Y$_6$In$_5$Ga (#65) | r²SCAN | elastic modulus c$_{44}$ 48.4 GPa | elastic modulus c$_{55}$ 48.1 GPa | elastic modulus c$_{66}$ 7.6 GPa
CrP2O7 (P21) | r2SCAN+U | elastic modulus c$_{44}$ 84.2 GPa | elastic modulus c$_{55}$ 34.1 GPa | elastic modulus c$_{66}$ 64.0 GPa | elastic modulus c$_{15}$ -20.7 GPa | elastic modulus c$_{25}$ -29.6 GPa | elastic modulus c$_{35}$ -15.3 GPa
Gd$_3$MoO$_7$ (#19) | r2SCAN+U | elastic modulus c$_{44}$ 101 GPa | elastic modulus c$_{55}$ 76.5 GPa | elastic modulus c$_{66}$ 62.0 GPa
YPdCuSn (#216) | r²SCAN | elastic modulus c$_{11}$ 133 GPa | elastic modulus c$_{12}$ 95.7 GPa | elastic modulus c$_{44}$ 36.7 GPa
rhombohedral beta-CuSCN | r²SCAN | elastic modulus c$_{11}$ 58.1 GPa | elastic modulus c$_{12}$ 32.7 GPa | elastic modulus c$_{13}$ 35.6 GPa | elastic modulus c$_{33}$ 223 GPa | elastic modulus c$_{44}$ 8.0 GPa | elastic modulus c$_{14}$ 1.9 GPa
Pt$_3$Zn$_7$ (#12) | r²SCAN | elastic modulus c$_{46}$ 3.2 GPa
Sr$_3$CaRh (#20) | r2SCAN+rVV10 | elastic modulus c$_{11}$ 40.8 GPa | elastic modulus c$_{12}$ 7.9 GPa | elastic modulus c$_{13}$ 12.3 GPa | elastic modulus c$_{22}$ 29.8 GPa | elastic modulus c$_{23}$ 7.1 GPa | elastic modulus c$_{33}$ 35.1 GPa
Bi5In2O12 (C2/m) | r²SCAN | elastic modulus c$_{55}$ 43.5 GPa | elastic modulus c$_{66}$ 43.8 GPa | elastic modulus c$_{15}$ 17.0 GPa | elastic modulus c$_{35}$ -7.9 GPa